| formula | space group | functional | result |
|---|---|---|---|
| C₂H₆MnO₆P₂ | P1̄ | r2SCAN+rVV10 | elastic modulus c11 88.0 GPa; elastic modulus c12 38.2 GPa; elastic modulus c13 48.4 GPa; elastic modulus c22 101 GPa; elastic modulus c23 38.9 GPa; elastic modulus c33 116 GPa |
| NbSc₅ | Cmmm | r2SCAN | elastic modulus c44 40.0 GPa; elastic modulus c55 42.4 GPa; elastic modulus c66 42.2 GPa |
| IrAgCaF₆ | P3̄1c | r2SCAN | elastic modulus c11 88.0 GPa; elastic modulus c12 61.5 GPa; elastic modulus c13 43.1 GPa; elastic modulus c33 32.5 GPa; elastic modulus c44 14.2 GPa; elastic modulus c15 1.6 GPa |
| AlPd₈Mn₂ | C2/m | r2SCAN | elastic modulus c44 80.2 GPa; elastic modulus c55 35.0 GPa; elastic modulus c66 77.8 GPa; elastic modulus c15 -23.8 GPa; elastic modulus c25 -1.2 GPa; elastic modulus c35 20.8 GPa |
| IrAgF₅ | C2/c | r2SCAN | elastic modulus c44 -0.2 GPa; elastic modulus c55 16.7 GPa; elastic modulus c66 2.6 GPa; elastic modulus c15 -0.1 GPa; elastic modulus c25 10.7 GPa; elastic modulus c35 -10.4 GPa |
| Pt₉NiTa₂ | P4/mmm | r2SCAN | elastic modulus c11 358 GPa; elastic modulus c12 214 GPa; elastic modulus c13 209 GPa; elastic modulus c33 345 GPa; elastic modulus c44 131 GPa; elastic modulus c66 135 GPa |
| SnLaF₇ | P2₁/c | r2SCAN | elastic modulus c44 50.4 GPa; elastic modulus c55 36.8 GPa; elastic modulus c66 29.8 GPa; elastic modulus c15 19.0 GPa; elastic modulus c25 -12.7 GPa; elastic modulus c35 3.4 GPa |
| Co₃MgB₂ | P6₄22 | r2SCAN | elastic modulus c11 339 GPa; elastic modulus c12 128 GPa; elastic modulus c13 94.0 GPa; elastic modulus c33 484 GPa; elastic modulus c44 50.1 GPa |
| ScSeS | C2/m | r2SCAN | elastic modulus c46 2.9 GPa |
| CaAsP | C2 | r2SCAN | elastic modulus c44 35.8 GPa; elastic modulus c55 33.9 GPa; elastic modulus c66 35.1 GPa; elastic modulus c15 0.1 GPa; elastic modulus c25 -7.6 GPa; elastic modulus c35 -11.8 GPa |
| NaCaBe₂B₂O₆F | Cc | r2SCAN | elastic modulus c46 3.0 GPa |
| TiOCl | Pmmn | r2SCAN+U+rVV10 | elastic modulus c11 106 GPa; elastic modulus c12 34.9 GPa; elastic modulus c13 18.7 GPa; elastic modulus c22 220 GPa; elastic modulus c23 16.3 GPa; elastic modulus c33 32.2 GPa |